Simulation summary

Task: estimate the r2SCAN meta-GGA result for SnMg2O4 (Imma, orthorhombic).
Answer: minimum optical phonon frequency ω_min at the Γ point (imaginary modes negative) 114.5 cm⁻¹

Q: What does DFT (PBEsol) give for AgNiY2 (Amm2, orthorhombic) (+4.5% shear strain between [001] and [100])?
A: The minimum optical phonon frequency ω_min at the Γ point (imaginary modes negative) is 96.55 cm⁻¹.

Q: What does DFT (PBEsol) give for Pd5Se4 (P21/c, monoclinic)?
A: The minimum optical phonon frequency ω_min at the Γ point (imaginary modes negative) is 49.66 cm⁻¹.

Task: estimate the DFT (PBEsol) result for Ag4Ni4Ge (I4/mmm, tetragonal).
Answer: minimum optical phonon frequency ω_min at the Γ point (imaginary modes negative) 67.28 cm⁻¹

Task: estimate the EAM (force field) result for PdCo4Pt2 (R3m, rhombohedral).
Answer: minimum optical phonon frequency ω_min at the Γ point (imaginary modes negative) 44.20 cm⁻¹

Q: What does MACE-MPA-0 (machine-learned potential) give for Pb2ZrTiO6 (Cm)?
A: The minimum optical phonon frequency ω_min at the Γ point (imaginary modes negative) is 24.44 cm⁻¹.

Q: What does PET-OMAD-S (machine-learned potential) give for CaNaTeI (R3m, rhombohedral)?
A: The minimum optical phonon frequency ω_min at the Γ point (imaginary modes negative) is 54.78 cm⁻¹, the orientation-averaged phonon thermal conductivity at 300 K is 0.969 W/(m K), the κL perpendicular to c at 300 K is 1.146 W/(m K), the c-axis κ_lat at 300 K is 0.616 W/(m K) and the isotropic average of the lattice thermal conductivity tensor at 300 K in the absence of isotopic disorder is 0.972 W/(m K).

Q: What does DFT (PBEsol) give for MoHfCN (P-6, hexagonal)?
A: The minimum optical phonon frequency ω_min at the Γ point (imaginary modes negative) is 119.3 cm⁻¹.

Q: What does DFT (PBEsol) give for Hg5CdTe6 (P3m1, trigonal) (-0.8% uniaxial strain along [0001])?
A: The minimum optical phonon frequency ω_min at the Γ point (imaginary modes negative) is 14.74 cm⁻¹.

Task: estimate the PET-MAD-S 1.6 (machine-learned potential) result for Cu4AuZr (F-43m, cubic) (+1.6% biaxial strain in the (111) plane, other dimensions held).
Answer: minimum optical phonon frequency ω_min at the Γ point (imaginary modes negative) 96.97 cm⁻¹

Q: What does DFT (PBEsol) give for PtRu7W2 (P3m1, trigonal)?
A: The minimum optical phonon frequency ω_min at the Γ point (imaginary modes negative) is 44.66 cm⁻¹.

Q: What does DFT (PBEsol) give for WHfLi2O6 (R-3, rhombohedral)?
A: The minimum optical phonon frequency ω_min at the Γ point (imaginary modes negative) is 111.3 cm⁻¹, the ⟨ε∞⟩ is 5.383, the direction-averaged n(0) is 2.320 and the optical anisotropy Δn (ne − no) is 0.062.

Q: What does DFT-LDA give for BiAlSe (P21/m, monoclinic) (+2.4% uniaxial strain along [010])?
A: The minimum optical phonon frequency ω_min at the Γ point (imaginary modes negative) is 49.13 cm⁻¹.

Q: What does DFT (PBEsol) give for Nb2FeSr3O9 (P-3m1, trigonal)?
A: The minimum optical phonon frequency ω_min at the Γ point (imaginary modes negative) is -52.83 cm⁻¹.

Q: What does PET-MAD-S 1.6 (machine-learned potential) give for PdSr2H4 (I4/mmm, tetragonal) (on the lattice of Ca2PdH4)?
A: The minimum optical phonon frequency ω_min at the Γ point (imaginary modes negative) is 119.7 cm⁻¹.

Task: estimate the PET-OMat-S (machine-learned potential) result for MnAgO2 (C2/m, monoclinic) (-1% biaxial strain in the (100) plane) (remark: not the ground state).
Answer: minimum optical phonon frequency ω_min at the Γ point (imaginary modes negative) 77.68 cm⁻¹

Q: What does PET-OMAD-S (machine-learned potential) give for In3AlAs2Sb2 (Pmm2) (+2% uniaxial strain along [010])?
A: The minimum optical phonon frequency ω_min at the Γ point (imaginary modes negative) is 36.91 cm⁻¹.

Q: What does HSEsol give for RuIrW2 (P4/mmm, tetragonal)?
A: The minimum optical phonon frequency ω_min at the Γ point (imaginary modes negative) is 108.3 cm⁻¹.

Q: What does SevenNet-0 (machine-learned potential) give for ZnPtRhY (F-43m, cubic)?
A: The minimum optical phonon frequency ω_min at the Γ point (imaginary modes negative) is 72.15 cm⁻¹.

Task: estimate the DFT (PBEsol) result for AlCaBa2 (P4mm, tetragonal).
Answer: minimum optical phonon frequency ω_min at the Γ point (imaginary modes negative) 39.92 cm⁻¹, phonon-limited basal-plane resistivity at 300 K 66.90 micro-ohm cm, phonon resistivity ρph parallel to c at T = 300 K 179.0 micro-ohm cm, EPC constant λ 0.624 and electronic mean free path at T = 300 K 2.840 nm

Task: estimate the rVV10 result for TiHfSe2Te2 (P3m1, trigonal) (+2% biaxial strain in the (0001) plane, other dimensions held).
Answer: minimum optical phonon frequency ω_min at the Γ point (imaginary modes negative) 19.97 cm⁻¹

Task: estimate the DFT (PBEsol) result for Al3CuAg2 (Pm, monoclinic).
Answer: minimum optical phonon frequency ω_min at the Γ point (imaginary modes negative) 84.35 cm⁻¹, EPC constant λ 0.410 and electronic mean free path at T = 300 K 11.66 nm

Q: What does DFT (PBEsol) give for W2ZrN3 (R32, rhombohedral)?
A: The minimum optical phonon frequency ω_min at the Γ point (imaginary modes negative) is 136.7 cm⁻¹, the phonon-limited basal-plane resistivity at 300 K is 30.92 micro-ohm cm, the phonon resistivity ρph parallel to c at T = 300 K is 45.93 micro-ohm cm, the EPC constant λ is 0.559 and the electronic mean free path at T = 300 K is 4.248 nm.

Q: What does DFT (PBEsol) give for La2Br4ICl (Amm2, orthorhombic)?
A: The minimum optical phonon frequency ω_min at the Γ point (imaginary modes negative) is 49.25 cm⁻¹, the ⟨ε∞⟩ is 4.418 and the direction-averaged n(0) is 2.102.

Q: What does DFT (PBEsol) give for CaCs2Cl2I2 (I4/mmm, tetragonal) (+1.5% uniaxial strain along [100])?
A: The minimum optical phonon frequency ω_min at the Γ point (imaginary modes negative) is 28.68 cm⁻¹, the ⟨ε∞⟩ is 3.100 and the direction-averaged n(0) is 1.761.

Task: estimate the DFT (PBEsol) result for Ca2AgIn (P4/mmm).
Answer: minimum optical phonon frequency ω_min at the Γ point (imaginary modes negative) 19.17 cm⁻¹

Q: What does HISS give for chalcopyrite CdSnP2 (I-42d)?
A: The minimum optical phonon frequency ω_min at the Γ point (imaginary modes negative) is 67.60 cm⁻¹.

Q: What does r2SCAN meta-GGA give for Ba2LaNbO6 (I4/m)?
A: The minimum optical phonon frequency ω_min at the Γ point (imaginary modes negative) is -43.89 cm⁻¹.

Task: estimate the MEAM (force field) result for PtMo (Pmma, orthorhombic) (-1.6% biaxial strain in the (010) plane).
Answer: minimum optical phonon frequency ω_min at the Γ point (imaginary modes negative) 84.10 cm⁻¹

Q: What does r2SCAN meta-GGA give for Ba3STe2 (I4/mmm, tetragonal)?
A: The minimum optical phonon frequency ω_min at the Γ point (imaginary modes negative) is 38.02 cm⁻¹, the orientation-averaged phonon thermal conductivity at 300 K is 2.098 W/(m K), the κL perpendicular to c at 300 K is 2.531 W/(m K) and the isotropic average of the lattice thermal conductivity tensor at 300 K in the absence of isotopic disorder is 2.119 W/(m K).

Task: estimate the PET-OMat-S (machine-learned potential) result for Ti7Ge (Pm-3, cubic).
Answer: minimum optical phonon frequency ω_min at the Γ point (imaginary modes negative) 78.42 cm⁻¹

Q: What does EAM (force field) give for Pd4NiAu (P4/mmm)?
A: The minimum optical phonon frequency ω_min at the Γ point (imaginary modes negative) is 58.76 cm⁻¹.